First-principles data

At the LDA level, LiZnN (F-43m) shows a unit cell volume (12 atoms) of 109.6 Å³.

At the r²SCAN level, Na<sub>3</sub>PbF<sub>6</sub> (P2<sub>1</sub>/c, monoclinic) shows a unit cell volume (20 atoms) of 288.6 Å³ and a volume per atom of 14.43 Å³.

According to PBEsol, NpI<sub>3</sub> (P6<sub>3</sub>/m, hexagonal) (remark: not the ground state) has a unit cell volume of 286.6 Å³, a number of formula units Z of 2 and a volume per atom of 35.83 Å³.

At the HSE06 level, Ra<sub>2</sub>BiTaO<sub>6</sub> (Fm-3m, cubic) shows a unit cell volume of 649.2 Å³ and a number of atoms in the cell of 40.

At the PBE level, MgAlSi (Pnma, orthorhombic) shows a unit cell volume (12 atoms) of 214.7 Å³.

According to r2SCAN+SOC, RuAuZn<sub>2</sub> (Fm-3m, cubic) has a unit cell volume (Z = 4) of 225.9 Å³ and a volume per atom of 14.12 Å³.

At the BLYP level, XA-type Fe<sub>2</sub>CoSi shows a unit cell volume of 183.5 Å³, a number of atoms in the cell of 16 and a volume per atom of 11.47 Å³.

According to MACE-MPA-0 (machine-learned potential), Na<sub>6</sub>OTe<sub>2</sub> (Fm-3m, cubic) has a unit cell volume (Z = 4) of 904.7 Å³.

According to r²SCAN, Ca<sub>4</sub>MgIn<sub>3</sub> (R-3m, rhombohedral) has a unit cell volume (hexagonal axes, Z = 3) of 688.8 Å³.

At the PBEsol level, La2AlInO6 (R-3) shows a unit cell volume (hexagonal axes) of 369.8 Å³ and a number of atoms in the cell of 30.

At the PET-OMat-S (machine-learned potential) level, Mn2InAl (P4/mmm) shows a unit cell volume of 60.41 Å³, a number of formula units Z of 1 and a volume per atom of 15.10 Å³.

According to PBEsol, TiPtAl2 (P4/mmm) has a unit cell volume of 59.40 Å³ and a number of atoms in the cell of 4.

At the r²SCAN level, IrIn<sub>31</sub>Sb<sub>32</sub> (Cm, monoclinic) shows a unit cell volume (Z = 2) of 4474 Å³.

According to HSE06, ZrAl<sub>2</sub>Mn<sub>3</sub> (P4/mmm, tetragonal) has a unit cell volume (Z = 1) of 102.2 Å³.

According to r2SCAN+D4, Sr<sub>2</sub>OPo (P4/nmm, tetragonal) has a unit cell volume (8 atoms) of 223.9 Å³.

At the PET-OMAD-S (machine-learned potential) level, MgNa<sub>2</sub>SiSe<sub>4</sub> (I-42m, tetragonal) shows a unit cell volume of 436.1 Å³ and a number of atoms in the cell of 16.

According to PBEsol+D3(BJ), rock salt SrSe (Fm-3m, cubic) has a unit cell volume of 229.3 Å³, a number of formula units Z of 4 and a volume per atom of 28.66 Å³.

According to PET-OMAD-S (machine-learned potential), Co<sub>2</sub>HfSi<sub>2</sub> (I4/mmm, tetragonal) has a unit cell volume of 129.8 Å³, a number of formula units Z of 2 and a volume per atom of 12.98 Å³.

At the PBE0-1/3 level, LaYTa<sub>2</sub>O<sub>8</sub> (C2, monoclinic) shows a unit cell volume (Z = 2) of 309.3 Å³.

At the r2SCAN+rVV10 level, In<sub>6</sub>Se<sub>7</sub> (P2<sub>1</sub>/m, monoclinic) shows a unit cell volume (26 atoms) of 669.2 Å³ and a volume per atom of 25.74 Å³.

At the r²SCAN level, AgGaSeTe (P4/mmm) shows a unit cell volume of 90.95 Å³, a number of formula units Z of 1 and a volume per atom of 22.74 Å³.

According to PET-MAD-S 1.6 (machine-learned potential), AgAu<sub>2</sub>Pt (F-43m, cubic) has a unit cell volume (16 atoms) of 274.8 Å³.

According to EAM (force field), Co4NiPt2Cu5 (Pmm2) has a unit cell volume of 140.0 Å³ and a number of atoms in the cell of 12.

According to PBEsol, CuAgSb<sub>2</sub>S<sub>4</sub> (Pmn2<sub>1</sub>, orthorhombic) has a unit cell volume of 339.9 Å³ and a number of atoms in the cell of 16.

At the LDA+U level, VH<sub>4</sub>O<sub>2</sub>Cl<sub>2</sub> (C2/m, monoclinic) (remark: not the ground state) shows a unit cell volume (Z = 2) of 209.7 Å³.

At the r²SCAN level, ZnSiO<sub>3</sub> ilmenite shows a unit cell volume (hexagonal axes, Z = 6) of 268.8 Å³ and a volume per atom of 8.960 Å³.

At the r²SCAN level, Sc5Mg2Rh2Au (P4/mbm) shows a unit cell volume of 418.2 Å³, a number of atoms in the cell of 20 and a volume per atom of 20.91 Å³.

According to PBEsol, SiGe (P3m1, trigonal) has a unit cell volume of 212.4 Å³ and a number of formula units Z of 5.

According to r2SCAN+rVV10, Rb3Tl2AgCl6 (C2/m) has a unit cell volume (Z = 2) of 745.9 Å³ and a volume per atom of 31.08 Å³.

At the r2SCAN+rVV10 level, CaV2In4 (I4/mmm) (remark: not the ground state) shows a unit cell volume of 298.0 Å³ and a number of formula units Z of 2.

At the PBE level, ScBiAl2O6 (P-3m1) shows a unit cell volume of 118.1 Å³ and a number of atoms in the cell of 10.

At the MACE-MPA-0 (machine-learned potential) level, ordered GaP<sub>0.125</sub>As<sub>0.875</sub> (Cm, monoclinic) shows a unit cell volume (32 atoms) of 744.4 Å³.